{"compound": "PdPtCuGa", "space_group": "P4/nmm", "method": "GGA-PBEsol", "unit cell volume [Å³]": 109.3, "number of atoms in the cell": 8}
{"compound": "Ba₂TiPbO₆", "space_group": "P4/mmm", "method": "vdW-DF-cx", "unit cell volume (10 atoms) [Å³]": 143.3}
{"compound": "W₂Sn₂SeTe₇", "space_group": "Pm", "method": "optB88-vdW", "unit cell volume [Å³]": 367.6, "number of atoms in the cell": 12, "volume per atom [Å³]": 30.64}
{"compound": "anatase (TiO₂)", "method": "GGA-PBE", "unit cell volume [Å³]": 140.7, "number of atoms in the cell": 12}
{"compound": "Y₆As₂P₃Te", "space_group": "C2/m", "method": "r2SCAN meta-GGA", "unit cell volume (24 atoms) [Å³]": 587.8}
{"compound": "CaAl2PtPb", "space_group": "Fmm2", "method": "HSE06 hybrid DFT", "unit cell volume [Å³]": 434.9, "number of formula units Z": 4}
{"compound": "HfTa₂Nb₂W₁₂Os₂", "space_group": "Cmmm", "method": "r2SCAN meta-GGA", "unit cell volume (Z = 4) [Å³]": 1240}
{"compound": "AgCu2AsO4", "space_group": "Pmn21", "method": "MACE-MPA-0 (machine-learned potential)", "unit cell volume (16 atoms) [Å³]": 211.6}
{"compound": "Ba₂WTeO₈", "space_group": "I4̄", "method": "GGA-PBE", "unit cell volume (24 atoms) [Å³]": 421.5}
{"compound": "Hf₂ZrSi₃N₈", "space_group": "P1", "method": "PET-OMAD-S (machine-learned potential)", "unit cell volume [Å³]": 162.3, "number of atoms in the cell": 14, "volume per atom [Å³]": 11.59}
{"compound": "ordered Ta₀.₂₅Nb₀.₇₅", "space_group": "Fm3̄m", "method": "optB88-vdW", "unit cell volume (16 atoms) [Å³]": 289.1}
{"compound": "Mo₂IrPt₅", "space_group": "Amm2", "method": "r2SCAN meta-GGA", "unit cell volume [Å³]": 242.5, "number of formula units Z": 2}